GaGe3Ir4Y2 [P-4m2]
functional: DFT-r2SCAN
lightness in the CIE L*a*b* color space: 76
a*: 0.00
CIELAB yellow-blue coordinate b*: 2
C*_ab: 2

AgKPb2 [Cmcm]
functional: DFT-r2SCAN
lightness in the CIE L*a*b* color space: 78
a*: -1
CIELAB yellow-blue coordinate b*: -5
C*_ab: 5

TbPt2Ge2 [P4/nmm]
functional: DFT-r2SCAN
lightness in the CIE L*a*b* color space: 74
a*: 9
CIELAB yellow-blue coordinate b*: 9
C*_ab: 13

BiGe5Te4 [I4/mmm]
functional: r2SCAN+rVV10
lightness in the CIE L*a*b* color space: 93
a*: 1
CIELAB yellow-blue coordinate b*: -1
C*_ab: 1

PtRh6V [P4/mmm]
functional: DFT-r2SCAN
lightness in the CIE L*a*b* color space: 91
a*: 0.00
CIELAB yellow-blue coordinate b*: 2
C*_ab: 2

Pd2TiV5 [P-4m2]
functional: DFT-r2SCAN
lightness in the CIE L*a*b* color space: 85
a*: -1
CIELAB yellow-blue coordinate b*: 6
C*_ab: 6

PdSnTi2 [I4/mmm]
functional: DFT-r2SCAN
lightness in the CIE L*a*b* color space: 75
a*: 0.00
CIELAB yellow-blue coordinate b*: 2
C*_ab: 2

Ge3Lu3Ni2 [Cmcm]
functional: DFT-r2SCAN
lightness in the CIE L*a*b* color space: 73
a*: 3
CIELAB yellow-blue coordinate b*: 2
C*_ab: 3

Ba2Rh2Sn [C2/c]
functional: DFT-r2SCAN
lightness in the CIE L*a*b* color space: 76
a*: 1
CIELAB yellow-blue coordinate b*: 5
C*_ab: 5

C2CrY [P6_3/mmc]
functional: DFT-r2SCAN
lightness in the CIE L*a*b* color space: 72
a*: 1
CIELAB yellow-blue coordinate b*: 2
C*_ab: 2

Sc3Mg2Al [P-3m1]
functional: DFT-r2SCAN
lightness in the CIE L*a*b* color space: 80
a*: -1
CIELAB yellow-blue coordinate b*: 5
C*_ab: 5

BIn2Mg2Rh4 [I4/mmm]
functional: DFT-r2SCAN
lightness in the CIE L*a*b* color space: 75
a*: -1
CIELAB yellow-blue coordinate b*: 5
C*_ab: 5

AlVW2 [P4_2/mmc]
functional: DFT-r2SCAN
lightness in the CIE L*a*b* color space: 80
a*: 0.00
CIELAB yellow-blue coordinate b*: -1
C*_ab: 1

full-Heusler Co2GeTi
functional: DFT-r2SCAN
lightness in the CIE L*a*b* color space: 78

ordered LaIn0.2Al0.8 [P4/mmm]
functional: DFT-r2SCAN
lightness in the CIE L*a*b* color space: 81
a*: 1
CIELAB yellow-blue coordinate b*: -8
C*_ab: 8

La2AgGa3 [P3m1]
functional: DFT-r2SCAN
lightness in the CIE L*a*b* color space: 80
a*: 0.00
CIELAB yellow-blue coordinate b*: 0.00
C*_ab: 0.00